Calculated properties

Q: What does PBE give for ScNbPt2Sn2 (space group I-42d)?
A: The theoretical smallest direct gap is 0.97 eV.